Ga5Al3Te3Se5 (space group P3m1, trigonal) (pressurized to 2 GPa) was studied in evGW0@r2SCAN, where its computed band-gap energy equals 1.25 eV.

Sc2AsTe (space group P6_3/mmc, hexagonal) was studied in HSE, where its formation energy per atom equals -1.55 eV/atom.

Within HSE, Ca2GaSbN4 (space group Pmn2_1, orthorhombic) is found to have a computed band-gap energy of 2.10 eV.

Within r²SCAN, β-barium tetraborate is found to have an electron Fröhlich coupling constant of 3.96, a polaron binding energy for electrons of 354 meV, a polaronic electron mass of 5.2 m_0, a hole Fröhlich coupling constant of 6.56 and a mean longitudinal optical phonon energy of 85 meV.